{"compound": "Ba2PrSbO6", "space_group": "Fm-3m", "system": "electrons", "method": "hybrid DFT (HSE06)", "Seebeck coefficient at 900 K and a carrier concentration of 1e+18 cm⁻³ [μV/K]": -548, "Seebeck coefficient at 900 K and a carrier concentration of 1e+19 cm⁻³ [μV/K]": -354, "Seebeck coefficient at 900 K and a carrier concentration of 1e+20 cm⁻³ [μV/K]": -197, "Seebeck coefficient at 900 K and a carrier concentration of 1e+21 cm⁻³ [μV/K]": -114}
{"compound": "lanthanum copper zinc phosphide LaCuZnP2", "space_group": "P3m1", "system": "conduction-band electrons", "method": "r²SCAN + SOC", "remark": "The undoped crystal's own electrons and holes change the coefficient by 10 μV/K or more up to 10¹⁸ per cm³ at 300 K, up to 10¹⁹ at 600 K and up to 10²⁰ at 900 K, and the second set's often at heavier doping and lower temperature too. Those values hang on the gap, and on giving electrons and holes the same relaxation time. r2SCAN usually makes a gap too narrow. HSE06 gives these bands a gap of 0.48 eV", "Seebeck coefficient at 900 K and a carrier concentration of 1e+18 cm⁻³ [μV/K]": -39, "Seebeck coefficient at 900 K and a carrier concentration of 1e+19 cm⁻³ [μV/K]": -86, "Seebeck coefficient at 900 K and a carrier concentration of 1e+20 cm⁻³ [μV/K]": -219, "Seebeck coefficient at 900 K and a carrier concentration of 1e+21 cm⁻³ [μV/K]": -108}